DFT results

| Crystal | Space group | Functional | Remark | Result |
|---|---|---|---|---|
| GeSnO | No. 156 | r²SCAN+rVV10 | - | unit cell volume (3 atoms) 53.25 Å³ |
| BaCaLaBiO6 | No. 134 | r2SCAN | - | volume of the conventional unit cell (40 atoms) 615.6 Å³ |
| KNiO2 | No. 122 | PBE | - | cell volume V 246.5 Å³; number of atoms in the cell 16 |
| Ni2ZnAl | No. 123 | r2SCAN | - | volume of the conventional unit cell (4 atoms) 46.64 Å³ |
| MgCdS2 | No. 8 | HSE06 | - | unit-cell volume (16 atoms) 384.2 Å³ |
| Sr2ZrTiO6 | No. 87 | PBEsol | - | cell volume V 253.6 Å³; number of formula units Z 2 |
| ScNiSn | Pnma | r2SCAN | - | unit cell volume (12 atoms) 215.9 Å³ |
| Hf2V2AsP | No. 65 | r2SCAN | - | cell volume V (24 atoms) 374.4 Å³ |
| ZrGeSi2O8 | No. 12 | rigid-ion Morse (force field) | - | unit cell volume (24 atoms) 231.3 Å³ |
| Ba2SrFeN3 | No. 6 | r2SCAN | - | volume of the conventional unit cell 301.1 Å³; number of atoms in the cell 14; volume per atom 21.51 Å³ |
| wurtzite InN | No. 186 | SevenNet-l3i5 (machine-learned potential) | - | volume of the unit cell 64.45 Å³; number of formula units Z 2 |
| MgCd4S3Se2 | No. 8 | PET-OMAD-S (machine-learned potential) | - | cell volume V 513.2 Å³; number of formula units Z 2 |
| ZrNbN2 | No. 156 | PBEsol | - | volume of the unit cell 133.3 Å³; number of atoms in the cell 12 |
| AlB2-type TaB2 | No. 191 | vdW-DF-cx | - | unit cell volume 27.18 Å³; number of atoms in the cell 3 |
| Ca3Tl2Cd | No. 164 | PBEsol | - | cell volume (Z = 1) 164.3 Å³ |
| Hf3Ta2VN6 | No. 156 | PBEsol | doubtful | unit cell volume (Z = 1) 126.6 Å³ |
| Pb3SnS4 | Cmmm | PET-MAD-S 1.6 (machine-learned potential) | - | cell volume (Z = 2) 420.6 Å³; volume per atom 26.29 Å³ |
| Ag3FeCl6 | No. 14 | r²SCAN+rVV10 | - | conventional cell volume 420.2 Å³; number of atoms in the cell 20 |
| Cs2SnBrI3 | Immm | PET-OMat-S (machine-learned potential) | - | unit cell volume 724.8 Å³; number of atoms in the cell 14 |
| MgGeO3 | R3c | r2SCAN | - | volume of the unit cell (hexagonal axes, 30 atoms) 283.5 Å³; volume per atom 9.450 Å³ |
| GaAl4N5 | No. 87 | r2SCAN | - | volume of the conventional unit cell 169.4 Å³; number of atoms in the cell 20 |
| Ta3CN2 | No. 12 | PET-OMAD-S (machine-learned potential) | - | unit cell volume (Z = 4) 256.4 Å³ |
| TlZnSbSe3 | No. 11 | r²SCAN+rVV10 | - | volume of the unit cell 336.6 Å³; number of formula units Z 2 |
| HfSnO4 | No. 6 | MACE-MPA-0 (machine-learned potential) | - | volume of the conventional unit cell 71.37 Å³; number of formula units Z 1 |
| AlB2-type TbB2 | - | HSEsol | - | unit cell volume 35.97 Å³; number of atoms in the cell 3 |
| SrBaPb2S6 | No. 121 | SevenNet-l3i5 (machine-learned potential) | - | volume of the conventional unit cell 588.2 Å³; number of atoms in the cell 20 |
| FePtNi | P3m1 | EAM (force field) | - | volume of the unit cell 36.41 Å³; number of formula units Z 1; volume per atom 12.14 Å³ |
| CoNiAs2 | No. 58 | PBEsol | - | unit cell volume (8 atoms) 110.4 Å³ |
| Sn4SeS7 | P3m1 | MACE-MPA-0+D3(BJ) (machine-learned potential) | - | unit cell volume 271.1 Å³; number of atoms in the cell 12; volume per atom 22.59 Å³ |
| CaPt3CuB | No. 191 | SevenNet-0 (machine-learned potential) | - | cell volume V 192.7 Å³; number of atoms in the cell 12 |
| CdCN2 | No. 166 | PET-OMat-S (machine-learned potential) | - | unit-cell volume (hexagonal axes) 164.7 Å³; number of formula units Z 3; volume per atom 13.72 Å³ |
| NaSr2LuSi2O8 | No. 14 | r2SCAN | - | conventional cell volume 748.2 Å³; number of formula units Z 4 |